Simulation summary

Sc2Ga2SiO8 (space group No. 12) was studied in SevenNet-0 (machine-learned potential), where its unit cell volume equals 285.5 Å³ and its number of formula units Z equals 2.
rhodochrosite (manganese(II) carbonate) was studied in DFT-r2SCAN, where its unit cell volume (hexagonal axes) equals 305.9 Å³, its number of atoms in the cell equals 30 and its volume per atom equals 10.20 Å³.
Within r²SCAN+rVV10, LiMnGeF7 (space group C2) is found to have a unit cell volume (40 atoms) of 480.8 Å³.
Within DFT-r2SCAN, Sc4RuPd2In (space group No. 166) is found to have a unit cell volume (hexagonal axes) of 445.7 Å³ and a number of atoms in the cell of 24.
Within r²SCAN+U, NiSbF5 (space group No. 15) is found to have a unit-cell volume (28 atoms) of 399.6 Å³ and a volume per atom of 14.27 Å³.
BeZnSi2As4 (space group No. 82) was studied in DFT-r2SCAN, where its volume of the conventional unit cell equals 323.1 Å³, its number of atoms in the cell equals 16 and its volume per atom equals 20.19 Å³.
BaMg2As2 (space group No. 139) was studied in r²SCAN+rVV10, where its volume of the unit cell equals 255.1 Å³, its number of atoms in the cell equals 10 and its volume per atom equals 25.51 Å³.
HfCu (space group Cmme) was studied in PET-MAD-S 1.6 (machine-learned potential), where its unit-cell volume equals 133.5 Å³ and its number of atoms in the cell equals 8.